Simulation summary

formula & space group & functional & remark & result \\
\hline
triclinic MnAlO3 & P-1 & mBJ & - & total spin moment 0.00 μB per formula unit \\
orthorhombic ScSF & Pmmn & r2SCAN+D4 & - & total spin moment per formula unit 0.00 μB \\
monoclinic zinc molybdenum oxide & P2/c & r2SCAN+U & - & total spin moment per formula unit 0.00 μB \\
tetragonal Li2GeN2 & I-42d & r2SCAN+rVV10 & - & magnetic moment per formula unit 0.00 μB \\
Rb2MoCl4Br2 & I4/mmm & DFT (r2SCAN) & another spin order may be lower & net magnetic moment 2.00 μB per formula unit \\
rhombohedral titanium(I) fluoride & R-3m & r2SCAN+rVV10 & - & magnetic moment 0.00 μB/formula unit \\
trigonal Co7RhNi2 & P3m1 & MVS & another spin order may be lower & total magnetic moment per formula unit 15.09 μB \\
orthorhombic Sr2PdO3 & Immm & DFT (r2SCAN) & - & magnetic moment per formula unit 0.00 μB \\